Simulation summary

Q: What does r2SCAN give for AgLaSi2 (Cmcm)?
A: The magnetic moment is 0.00 μB per formula unit.

Q: What does r2SCAN give for AlSi2Tb (P-3m1) (remark: 4f moments left out)?
A: The magnetic moment is 0.00 μB per formula unit.

Q: What does r2SCAN give for Co5Cu6Pt (P-62m) (remark: another spin order may be lower)?
A: The magnetic moment is 9.73 μB per formula unit.

Q: What does r²SCAN+rVV10 give for CrF2O2 (Fmm2)?
A: The magnetic moment is 0.00 μB per formula unit.

Q: What does r2SCAN give for CaTc2C2 (Fddd)?
A: The magnetic moment is 0.00 μB per formula unit.

Q: What does PBE+U give for F5NiRh (Cmcm)?
A: The magnetic moment is 0.00 μB per formula unit.

Task: estimate the r²SCAN+rVV10 result for Ge2TeS6 (C2).
Answer: magnetic moment 0.00 μB per formula unit

Task: estimate the r²SCAN+D4 result for NO2 (R3m).
Answer: magnetic moment 0.00 μB per formula unit